Task: estimate the SevenNet-0 (machine-learned potential) result for NaSbF6 (Fm-3m, no. 225).
Answer: volume of the unit cell 602.5 Å³, number of formula units Z 4 and volume per atom 18.83 Å³

Q: What does r2SCAN+U give for MnPdPt2O6 (P1)?
A: The conventional cell volume is 118.4 Å³ and the number of atoms in the cell is 10.